DFT results

CrZnSn2O6 (space group #146) by AM05 (remark: another spin order may be lower) → total magnetic moment 3.42 μB per formula unit